First-principles data

| Compound | Theory | Interlayer binding energy [meV/Å²] | d_interlayer [Å] | Potential step due to the interface dipole [eV] |
|---|---|---|---|---|
| monolayer HgI₂ stacked on monolayer WSi₂N₄ | r2SCAN+rVV10 | 12.29 | 3.494 | 0.09 |
| monolayer HfSe₃ stacked on monolayer PtSe₂ | r2SCAN+rVV10 | 16.13 | 3.481 | -0.109 |
| PbO on BiITe | r2SCAN+rVV10 | 11.1 | 3.74 | -0.160 |
| MoSeTe on PtS2 | r2SCAN+rVV10 | 16.0 | 3.65 | -0.171 |
| HfS3 on InSe | r2SCAN+rVV10 | 14.10 | 3.426 | -0.026 |